Calculated properties

When MgMn5O8 (I-4m2, no. 119) is calculated with r²SCAN+U (remark: the magnetic order is undecided), the net moment is 0.36 μB/atom.
When Ba2Ca2Sb2F (I4/mmm) is calculated with r²SCAN+rVV10, the elastic constant (C11) is 76.8 GPa, the elastic constant (C12) is 28.5 GPa, the elastic constant (C13) is 20.8 GPa, the elastic constant (C33) is 67.1 GPa, the elastic constant (C44) is 21.2 GPa and the elastic constant (C66) is 36.6 GPa.
When La2V2C3 (C2/m) is calculated with DFT-PBEsol, the volume is 15.5 Å³/atom.
When CsRbAuBr (F-43m) (on the lattice of CsRbAuI) is calculated with r²SCAN0, the computed band gap is 4.62 eV.
When Y2CuAl3 (P3m1, no. 156) is calculated with rev-vdW-DF2, the volume is 20.6 Å³/atom.
We ran DFT (r2SCAN) on GaAlGeSiAs2 (P3m1, no. 156) and found that its energy of formation is -0.34 eV/atom.
When the (10-10) surface of Sc2Ir3Ga (P-3m1) (3.8 Å film) is calculated with hybrid DFT (HSE06), the surface ionization energy is 3.28 eV.
When LuCuAs2 (P4/nmm) is calculated with DFT (r2SCAN), the permittivity at 633 nm (ε1) is 3.0 and the permittivity at 633 nm (ε2) is 14.
We ran DFT (r2SCAN) on Hf2Ni2Rh4B (I4/mmm, no. 139) and found that its log moment slope with log volume is 2.36 and its hydrostatic bulk modulus is 230 GPa.
When SrCr2O5 (P2_1/m, no. 11) (on the lattice of SrV2O5) is calculated with DFT-PBEsol, the longitudinal speed of sound in a polycrystal is 5.217 km/s, the transverse speed of sound in a polycrystal is 2.975 km/s and the elastic Debye temperature is 418.5 K.
We ran DFT (r2SCAN) on Y3CO2 (Immm) and found that its mean Bader charge (Y) is 1.82 e, its mean Bader charge (C) is -2.36 e and its mean Bader charge (O) is -1.56 e.
When electrons in PdSeO3 (C2/m) is calculated with r²SCAN + spin-orbit coupling (remark: The undoped crystal's own electrons and holes change the coefficient by 10 μV/K or more up to 10¹⁸ per cm³ at 600 K and up to 10¹⁹ at 900 K, and the second set's often at heavier doping and lower temperature too. Those values hang on the gap, and on giving electrons and holes the same relaxation time. r2SCAN usually makes a gap too narrow. HSE06 gives these bands a gap of 2.18 eV), the Seebeck coefficient at 600 K (doping 1e+18 per cm³) is -567 μV/K, the Seebeck coefficient at 600 K (doping 1e+19 per cm³) is -447 μV/K, the Seebeck coefficient at 600 K (doping 1e+20 per cm³) is -252 μV/K and the Seebeck coefficient at 600 K (doping 1e+21 per cm³) is -77 μV/K.
When Ir2Al2Si (P-3m1) is calculated with DFT (r2SCAN), the plasma frequency is 5.86 eV, the rms Fermi velocity is 7.59 ×10⁵ m/s, the resistivity times mean free path is 11.3 ×10⁻¹⁶ Ω m², the lowest plasma frequency is 4.43 eV, the highest plasma frequency is 6.46 eV and the resistivity times mean free path along best axis is 9.39 ×10⁻¹⁶ Ω m².
When CsMgPdCl6 (C2, no. 5) is calculated with r²SCAN+rVV10, the field gradient Vzz (Cs) is -8.56 ×10²¹ V/m², the field gradient's asymmetry (Cs) is 0.16, the quadrupole coupling size (Cs) is 0.710 MHz, the highest NQR line (Cs) is 0.152 MHz, the field gradient Vzz (Mg) is 0.51 ×10²¹ V/m² and the field gradient's asymmetry (Mg) is 0.78.
When Mg2AlSi2 (P-1, no. 2) is calculated with DFT (r2SCAN), the computed band gap is 0.00 eV.
We ran DFT (r2SCAN) on Zr5Fe4Ir (P4/mmm) and found that its log moment slope with log volume is 2.91.
When the point defect P_N in MAX-phase Zr2InN (1 in 8) is calculated with DFT-PBEsol, the substitution energy is 2.01 eV.
When WMoTeSe3 (P-6m2) (at 300 K) is calculated with r²SCAN+rVV10, the median speed (heat carriers along the best direction) is 2.1 km/s and the median lifetime (heat carriers along the best direction) is 44 ps.
When the point defect V_O in Cu3Ta7O19 (P6_3/m, no. 176) (site 4e at 0 0 0.16, in the growth that favours it most) is calculated with r²SCAN with HSE06 band edges (remark: further charges may be stable), the formation energy with Fermi level in mid gap is 2.34 eV.
When dinickel boride (I4/mcm, no. 140) is calculated with DFT (r2SCAN), the strain at the best match to diamond(001) that keeps its symmetry is 2.2 %, the smallest cell that fits diamond(001) within 2% is 127 Å², the strain at the best simple match to diamond(001) that keeps its symmetry is 2.2 % and the strain at the best simple match to diamond(001) is 2.2 %.
When Ni2In3Sn (Pn-3m, no. 224) is calculated with hybrid DFT (HSE06), the energy of formation is -0.22 eV/atom.
We ran r²SCAN+U on AgCuRuO4 (Imma, no. 74) and found that its electrons per atom (filled shells, O 2p) is 4.9 and its band centre from the valence band top (filled shells, O 2p) is -4.04 eV.
We ran r²SCAN+rVV10 on K3Tm2BiSe6 (C2/m, no. 12) (remark: 4f levels left out) and found that its energy above hull is 1 meV/atom, its density is 5.54 g/cm³ and its formation energy with spin-orbit coupling is -1.648 eV/atom.
When positive charge carriers (holes) in BeSiAsP (I2_12_12_1, no. 24) is calculated with HSE06 + spin-orbit coupling, the Seebeck coefficient at 600 K (doping 1e+18 per cm³) is 592 μV/K, the Seebeck coefficient at 600 K (doping 1e+19 per cm³) is 396 μV/K, the Seebeck coefficient at 600 K (doping 1e+20 per cm³) is 214 μV/K and the Seebeck coefficient at 600 K (doping 1e+21 per cm³) is 81 μV/K.